Simulation summary

[r²SCAN+U] RbV(SO4)2 (P-3): V_zz(Rb) = 4.24 ×10²¹ V/m², Rb quadrupolar asymmetry parameter η_Q = 0.00, magnitude of the Rb quadrupole coupling constant = 13.7 MHz, highest zero-field quadrupole resonance frequency of the Rb nuclei = 6.84 MHz, V_zz(V) = 7.44 ×10²¹ V/m², V quadrupolar asymmetry parameter η_Q = 0.00
[HSE06] CuHg2BS4 (I-4): calculated VBM–CBM gap = 1.25 eV
[PBEsol] TaNi6Cd (P4/mmm): electronic density of states near the Fermi level (within about 0.2 eV) = 0.843 states/eV per atom
[r²SCAN shifted to the HSE06 gap] ordered Ba0.8Ca0.2H2 (R-3m): calculated excess of the optical onset over the energy gap = 1.51 eV, absorption threshold for vertical transitions at α = 10 μm⁻¹ = 4.16 eV, α at 589 nm (direct transitions only) = 0.00 per μm, ideal solar cell efficiency for a 0.5 μm thick absorber with direct absorption only = 1.4 %
[HISS] ordered Hf0.5Zr1.5Pd (P4mm): calculated VBM–CBM gap = 0.00 eV
[r²SCAN+rVV10] Y2PtSe5 (C2/m): volumetric mass density = 5.85 g/cm3, formation energy with respect to competing phases = 172 meV/atom, cohesive energy = 4.90 eV/atom
[PBEsol] Cs2PbBr4 (C2/m) (remark: doubtful): hole effective mass (harmonic mean over directions) = 1.820 m0
[PBEsol] RbClF6 (R-3m): heat of formation = -1.29 eV/atom